Simulation summary

C₁₇H₁₆BrNO in P2₁ by r²SCAN+rVV10 -> electron density of states mass 3.1 m_e, effective density of conduction states at 300 K 1.4e+20 per cm³, distance to the next conduction band 0.01 eV, hole mass 8.0 m_e, hole density of states mass 5.3 m_e, effective density of valence states at 300 K 3.1e+20 per cm³
C2 Gd1 O6 Tl1 in C2/c by r2SCAN -> electron density of states mass 40 m_e, effective density of conduction states at 300 K 6.3e+21 per cm³, distance to the next conduction band of its spin 0.00 eV, hole mass 2.5 m_e, hole density of states mass 4.8 m_e, effective density of valence states at 300 K 2.6e+20 per cm³